DFT results

Calculations on Co3Ni2Ir6 (P-1, triclinic) with DFT-r2SCAN yield a formation energy relative to the convex hull of 50 meV atom⁻¹, a cohesive energy of the solid of 5.98 eV atom⁻¹, a DOS at the Fermi level of 0.90 per eV per atom, an unrenormalised electronic heat capacity coefficient of 23.3 mJ/(mol K²), a density of 17 g/cm^3 and a spin-orbit-corrected formation energy per atom of 0.030 eV atom⁻¹.